{"formula": "Ce3Si2S8I", "sg": "C2/c", "xc": "r²SCAN", "ρ [g/cm³]": 4.16, "observed": "density = 4.201 g/cm³ (monoclinic, calculated from X-ray cell)"}
{"formula": "Na₃Ca₂TeO₆", "sg": "C2/m, No. 12", "xc": "r²SCAN", "total spin moment M_spin with spin–orbit coupling (SOC) [μB per formula unit]": 0.83}
{"formula": "Ca2NpS4", "sg": "Pbam", "xc": "r²SCAN", "mean net atomic charge of Ca from Bader analysis [e]": 1.54, "mean net atomic charge of Np from Bader analysis [e]": 2.07, "mean net atomic charge of S from Bader analysis [e]": -1.29}
{"formula": "Sn₅Ge₁₀Si", "sg": "P3m1, No. 156", "xc": "LDA", "calculated energy gap between occupied and unoccupied states [eV]": 0.000}